{"compound": "HgAu₄P₁₀", "space_group": "R3m", "method": "DFT-r2SCAN", "bare Drude plasma energy [eV]": 2.86, "lowest of the three principal unscreened plasma energies [eV]": 2.79, "lowest bulk plasmon energy [eV]": 16.43, "opaque-surface solar absorptance α_sol [%]": 61, "visible light transmission (VLT) through a 10 nm film [%]": 42, "spectral width of the indefinite-permittivity range [eV]": 0.00}
{"compound": "InZnAu₂Ba", "space_group": "I4̄m2", "method": "DFT-r2SCAN", "bare Drude plasma energy [eV]": 5.12, "lowest of the three principal unscreened plasma energies [eV]": 3.96, "lowest bulk plasmon energy [eV]": 8.17, "LSPR quality factor −ε′/ε″ (λ = 633 nm)": 0.53, "opaque-surface solar absorptance α_sol [%]": 33, "visible light transmission (VLT) through a 10 nm film [%]": 30}